Calculated properties

GGA-PBEsol gives trigonal PbCd5S6 (P3m1, no. 156) a heat of formation of -0.55 eV/atom.
PET-OMATPES (a learned potential that was trained on r2SCAN), at its own relaxed structure and not DFT's gives tetragonal Nb5Ge3 (I4/mcm, no. 140) a heat of formation of -0.53 eV/atom.
r2SCAN+U+rVV10 gives CoO2 (C2/m) (at 600 K) a third- to second-order force ratio F3/F2 in percent at classical thermal displacements of 17, a four-phonon percentage of the total scattering rate of heat-carrying phonons of 10 and a Wigner coherence term as a percentage of total κL of 0.00.
r2SCAN+rVV10 predicts that C12H10N2O3 (P-1) has an avg. Bader charge (C) of 0.20 e, an avg. Bader charge (H) of 0.07 e, an avg. Bader charge (O) of -0.72 e and an avg. Bader charge (N) of -0.48 e.
HSE06 gives monoclinic ordered Sn0.5Ge0.5 (C2/m, no. 12) (under 2 GPa) an average volume per atom of 27.7 Å³ per atom.
HSE06 predicts that rhombohedral yttrium borate (R-3c, no. 167) has a theoretical band gap Eg of 7.08 eV.
r²SCAN gives monoclinic Ca4AcO(BO3)3 (Cm, no. 8) an E_hull of 22 meV/atom, a cohesive energy Ec of 6.47 eV/atom, a mass per unit volume of 4.04 g/cc and a formation energy with SOC of -3.198 eV/atom.
r2SCAN+rVV10 predicts that monoclinic copper(II) tetrachlorogallate (P21/c, no. 14) has a Cu magnetic moment of 0.58 μ_B.
r2SCAN+rVV10 with HSE06 band edges predicts that MoSi2N4 on WTeSe (remark: this method failed a lab check: barrier for holes) has a VBM of the bottom layer relative to the top layer of 0.609 eV.
r2SCAN+U gives triclinic Cu3Mn(SeO3)4 (P-1, no. 2) a site-averaged Mn spin moment (incl. induced contributions) of 5 μ_B.
r2SCAN+rVV10 predicts that Cmcm YSi(010) on Pm-3m Cu3Au(110), fit 2 has a work of interfacial separation of 2.85 J m⁻², a minimum interfacial distance of 2.41 angstrom and a ΔΦ (film relative to the substrate) of -1.93 eV.
r²SCAN predicts that orthorhombic silica (Cmc21, no. 36) has a dimensionless Fröhlich coupling strength for electrons of 1.99, an e⁻ polaron binding energy of 204 meV, a conduction-band polaron mass of 0.89 m_e and a ⟨ħω_LO⟩ of 100 meV.
r2SCAN+rVV10 shifted to the HSE06 gap gives triclinic BaAg2SnTe3Se (P1, no. 1) a theoretical energy difference ΔE (absorption onset minus band gap) of 0.76 eV, a direct-transition absorption onset at α = 10 × 10⁴ cm⁻¹ of 2.02 eV, a coefficient of direct absorption for 589 nm light of 12 per μm and an ideal PCE at 0.5 μm absorber thickness (direct transitions only) of 14.9 %.
r²SCAN gives orthorhombic IrAuB (Fddd, no. 70) a Fermi-level density of states g(EF) in the presence of SOC of 0.19 per eV per atom.
r²SCAN gives Ga in place of Si at the interface of PtSi(110) on Si(111) (1.3×10¹⁴ per cm²) (remark: an idealized interface; this method failed its lab check) a substitutional impurity energy in the bulk of the silicon, referenced to the principal interfacial site of 1.20 eV, an energy change on moving the solute from the main interface site to a substitutional site in the 6th Si atomic layer of 1.13 eV, an E_rel (substitutional, Si atomic layer 3, main interface site = 0) of 0.95 eV, an energy on the substitutional site in the first atomic layer of Si relative to the main interface site of 0.55 eV, a ΔE vs. main interface site (Si site, PtSi atomic layer 1) of 0.00 eV and an E(Si site, PtSi atomic layer 3) − E(main interface site) of 0.23 eV.
r²SCAN predicts that hexagonal Y2Ni3Ga6 (P-62m, no. 189) has a plasma energy of 3.45 eV, a root-mean-square Fermi velocity of 3.92 ×10⁵ m/s, a bulk resistivity × electron mean free path of 17.9 ×10⁻¹⁶ Ω m², a ħω_p,min of 2.82 eV, a Drude plasma energy (maximum over directions) of 4.46 eV and a product of bulk resistivity and mean free path (ρ0λ) along the optimal axis of 11.1 ×10⁻¹⁶ Ω m².